Calculated properties

According to DFT (r2SCAN), perovskite YGaO3 in Pnma has a static k value of 19.0.